Compound & Space group & Functional & Result \\
\hline
Mg2BeHg3Se3Te3 & Cm & PET-MAD-S 1.6 (machine-learned potential) & unit-cell volume (Z = 2) 700.2 Å³ \\
tetragonal Sc$_2$MgAl$_5$ & No. 123 & r²SCAN+rVV10 & unit-cell volume (8 atoms) 141.7 Å³ \\
cubic ZrCd$_6$ & No. 225 & GGA-PBEsol & unit-cell volume 647.9 Å³; number of atoms in the cell 28; volume per atom 23.14 Å³ \\
tetragonal RuAl$_3$ & No. 136 & r²SCAN+D3(BJ)-ATM & unit-cell volume 273.5 Å³; number of formula units Z 4; volume per atom 17.09 Å³ \\
tetragonal HfSF$_2$ & No. 123 & AM05 & unit-cell volume (4 atoms) 81.94 Å³ \\
monoclinic NiPdZn$_{10}$ & No. 12 & GGA-PBEsol & unit-cell volume 319.1 Å³; number of formula units Z 2 \\
tetragonal ZnAl$_2$Se$_4$ & No. 111 & MS1 & unit-cell volume 170.0 Å³; number of atoms in the cell 7; volume per atom 24.29 Å³ \\
KBiSe2 & R-3m & revTPSS & unit-cell volume (hexagonal axes) 366.1 Å³; number of atoms in the cell 12 \\
orthorhombic Ge$_3$C$_2$ & No. 44 & GGA-PBEsol & unit-cell volume (Z = 4) 271.2 Å³ \\
TaMoCN & R-3m & SevenNet-0 (machine-learned potential) & unit-cell volume (hexagonal axes, Z = 6) 263.4 Å³ \\
LuSc2ZnN & P4/mmm & HSE & unit-cell volume (Z = 1) 89.96 Å³ \\
KW3Te3 & P63/m & r²SCAN+rVV10 & unit-cell volume 372.3 Å³; number of atoms in the cell 14 \\
trigonal ZrSn$_2$O$_6$ & No. 162 & r²SCAN & unit-cell volume 110.0 Å³; number of formula units Z 1 \\
MoB-type WB & - & r²SCAN+rVV10 & unit-cell volume (16 atoms) 164.6 Å³ \\
rhombohedral LaLuAl$_2$O$_6$ & No. 155 & GGA-PBE & unit-cell volume (hexagonal axes, 30 atoms) 319.7 Å³ \\
tetragonal RhCu$_2$Al$_3$ & No. 123 & LDA & unit-cell volume (6 atoms) 76.30 Å³; volume per atom 12.72 Å³ \\
monoclinic CaCu$_5$V$_2$O$_{12}$ & No. 3 & r²SCAN & unit-cell volume (Z = 2) 394.4 Å³; volume per atom 9.860 Å³ \\
orthorhombic Ag$_2$InGe & No. 63 & r²SCAN & unit-cell volume (Z = 24) 1961 Å³; volume per atom 20.43 Å³ \\
V3TeSe5 & Cm & rVV10 & unit-cell volume 383.0 Å³; number of formula units Z 2 \\
zinc-blende BeSe & F-43m & GFN1-xTB (tight binding) & unit-cell volume 136.1 Å³; number of formula units Z 4 \\
orthorhombic Hf$_5$TiIn$_6$ & No. 71 & r²SCAN & unit-cell volume 503.8 Å³; number of atoms in the cell 24 \\
AlNbMoO7 & P21 & r²SCAN+rVV10 & unit-cell volume (Z = 4) 457.6 Å³ \\
hexagonal CdHgS$_2$ & No. 187 & LDA & unit-cell volume 209.6 Å³; number of formula units Z 2 \\
MAX-phase Hf$_2$AlC & - & r²SCAN & unit-cell volume 132.3 Å³; number of formula units Z 2 \\
Li6YLuBi4 & C2/m & GGA-PBEsol & unit-cell volume 520.7 Å³; number of atoms in the cell 24; volume per atom 21.70 Å³ \\
orthorhombic ordered Ge$_{0.5}$Sn$_{0.25}$Si$_{0.25}$O$_2$ & No. 44 & rigid-ion Morse (force field) & unit-cell volume 234.5 Å³; number of atoms in the cell 24 \\
tetragonal PbF$_4$ & No. 139 & r²SCAN+rVV10 & unit-cell volume 141.2 Å³; number of atoms in the cell 10 \\
RuNiSn8 & I-4c2 & GGA-PBEsol & unit-cell volume 891.2 Å³; number of atoms in the cell 40 \\
monoclinic CuZn$_4$Te$_4$Br & No. 8 & r²SCAN+rVV10 & unit-cell volume 542.6 Å³; number of formula units Z 2; volume per atom 27.13 Å³ \\
rhombohedral Sr$_3$Po$_2$Br$_2$ & No. 166 & r²SCAN+rVV10 & unit-cell volume (hexagonal axes, 21 atoms) 775.1 Å³; volume per atom 36.91 Å³ \\
triclinic Sc$_2$SnSi$_3$O$_{11}$ & No. 1 & r²SCAN+rVV10 & unit-cell volume 241.8 Å³; number of formula units Z 1 \\
BaPdZn2 & R3m & MACE-MPA-0 (machine-learned potential) & unit-cell volume (hexagonal axes) 302.4 Å³; number of formula units Z 3 \\